DFT results

According to r²SCAN+SOC, C16H15FO4 [P-1] has a hole-band spin splitting of 0.00 meV, a linear-in-k valence-band spin-splitting parameter of 0.00 eV Å, a conduction-band spin splitting Δc of 0.00 meV and a spin-splitting parameter α of the conduction band of 0.00 eV Å.
At the r²SCAN+SOC level, K2SnSeS [P21/m] shows a hole-band spin splitting of 0.00 meV, a linear-in-k valence-band spin-splitting parameter of 0.00 eV Å, a conduction-band spin splitting Δc of 0.00 meV and a spin-splitting parameter α of the conduction band of 0.00 eV Å.
According to r²SCAN+SOC, ThInNS2 [P4/nmm] has a hole-band spin splitting of 0.00 meV, a linear-in-k valence-band spin-splitting parameter of 0.00 eV Å, a conduction-band spin splitting Δc of 0.00 meV and a spin-splitting parameter α of the conduction band of 0.00 eV Å.
At the r²SCAN+SOC level, Sn2NaKF6 [R3] shows a hole-band spin splitting of 1 meV, a conduction-band spin splitting Δc of 0.00 meV and a spin-splitting parameter α of the conduction band of 0.14 eV Å.
According to r²SCAN+SOC, RbPCl6 [C2/c] has a hole-band spin splitting of 0.00 meV, a linear-in-k valence-band spin-splitting parameter of 0.00 eV Å, a conduction-band spin splitting Δc of 0.00 meV and a spin-splitting parameter α of the conduction band of 0.00 eV Å.
According to r²SCAN+SOC, LiRbTeS3 [Cmcm] has a hole-band spin splitting of 0.00 meV, a linear-in-k valence-band spin-splitting parameter of 0.00 eV Å, a conduction-band spin splitting Δc of 0.00 meV and a spin-splitting parameter α of the conduction band of 0.00 eV Å.
According to r²SCAN+SOC, Sn2Zn2SbAs3 [C2] has a hole-band spin splitting of 15 meV, a linear-in-k valence-band spin-splitting parameter of 2.5 eV Å, a conduction-band spin splitting Δc of 14 meV and a spin-splitting parameter α of the conduction band of 2.5 eV Å.
According to r²SCAN+SOC, C13H19ClGeN2 [P-1] has a hole-band spin splitting of 0.00 meV, a linear-in-k valence-band spin-splitting parameter of 0.00 eV Å, a conduction-band spin splitting Δc of 0.00 meV and a spin-splitting parameter α of the conduction band of 0.00 eV Å.
At the r²SCAN+SOC level, Ag2SrBaAs2 [P-3m1] shows a hole-band spin splitting of 0.00 meV, a linear-in-k valence-band spin-splitting parameter of 0.00 eV Å, a conduction-band spin splitting Δc of 0.00 meV and a spin-splitting parameter α of the conduction band of 0.00 eV Å.
At the r²SCAN+SOC level, BaRbPO4 [Pnma] shows a hole-band spin splitting of 0.00 meV, a linear-in-k valence-band spin-splitting parameter of 0.00 eV Å, a conduction-band spin splitting Δc of 0.00 meV and a spin-splitting parameter α of the conduction band of 0.00 eV Å.
At the r²SCAN+SOC level, CePbK2S4 [P2/m] shows a hole-band spin splitting of 0.00 meV, a linear-in-k valence-band spin-splitting parameter of 0.00 eV Å, a conduction-band spin splitting Δc of 0.00 meV and a spin-splitting parameter α of the conduction band of 0.00 eV Å.
At the r²SCAN+SOC level, TcPbO4I [C2/m] shows a hole-band spin splitting of 0.00 meV, a linear-in-k valence-band spin-splitting parameter of 0.00 eV Å, a conduction-band spin splitting Δc of 0.00 meV and a spin-splitting parameter α of the conduction band of 0.00 eV Å.
At the r²SCAN+SOC level, RbIn2TaBr8 [P2/m] shows a hole-band spin splitting of 0.00 meV, a linear-in-k valence-band spin-splitting parameter of 0.00 eV Å, a conduction-band spin splitting Δc of 0.00 meV and a spin-splitting parameter α of the conduction band of 0.00 eV Å.
At the r²SCAN+SOC level, RuS2 [Pnnm] shows a hole-band spin splitting of 0.00 meV, a linear-in-k valence-band spin-splitting parameter of 0.00 eV Å, a conduction-band spin splitting Δc of 0.00 meV and a spin-splitting parameter α of the conduction band of 0.00 eV Å.
At the r²SCAN+SOC level, NiP2O7 [R-3] shows a hole-band spin splitting of 0.00 meV, a linear-in-k valence-band spin-splitting parameter of 0.00 eV Å, a conduction-band spin splitting Δc of 0.00 meV and a spin-splitting parameter α of the conduction band of 0.00 eV Å.
According to r²SCAN+SOC, Cu3PS4 [I-42m] has a hole-band spin splitting of 0.00 meV and a conduction-band spin splitting Δc of 0.00 meV.
At the r²SCAN+SOC level, TaBaAsO6 [P312] shows a hole-band spin splitting of 21 meV, a linear-in-k valence-band spin-splitting parameter of 0.18 eV Å, a conduction-band spin splitting Δc of 0.00 meV and a spin-splitting parameter α of the conduction band of 0.06 eV Å.
According to r²SCAN+SOC, SnZnAg2TeS3 [Cm] has a hole-band spin splitting of 13 meV, a linear-in-k valence-band spin-splitting parameter of 0.51 eV Å, a conduction-band spin splitting Δc of 12 meV and a spin-splitting parameter α of the conduction band of 0.71 eV Å.
According to r²SCAN+SOC, PdCdCsF5 [Imma] has a hole-band spin splitting of 0.00 meV, a linear-in-k valence-band spin-splitting parameter of 0.00 eV Å, a conduction-band spin splitting Δc of 0.00 meV and a spin-splitting parameter α of the conduction band of 0.00 eV Å.
According to r²SCAN+SOC, Al2GaN3 [Cc] has a hole-band spin splitting of 0.00 meV and a conduction-band spin splitting Δc of 0.00 meV.
At the r²SCAN+SOC level, BaHf15O31 [P1] shows a hole-band spin splitting of 7 meV, a linear-in-k valence-band spin-splitting parameter of 0.06 eV Å and a conduction-band spin splitting Δc of 2 meV.
At the r²SCAN+SOC level, Sn2Cs2Te2Se [C2/m] shows a hole-band spin splitting of 0.00 meV, a linear-in-k valence-band spin-splitting parameter of 0.00 eV Å, a conduction-band spin splitting Δc of 0.00 meV and a spin-splitting parameter α of the conduction band of 0.00 eV Å.
According to r²SCAN+SOC, KNaZnH4 [P21/m] has a hole-band spin splitting of 0.00 meV, a linear-in-k valence-band spin-splitting parameter of 0.00 eV Å, a conduction-band spin splitting Δc of 0.00 meV and a spin-splitting parameter α of the conduction band of 0.00 eV Å.
According to r²SCAN+SOC, ZnSrOS [Pbca] has a hole-band spin splitting of 0.00 meV, a linear-in-k valence-band spin-splitting parameter of 0.00 eV Å, a conduction-band spin splitting Δc of 0.00 meV and a spin-splitting parameter α of the conduction band of 0.00 eV Å.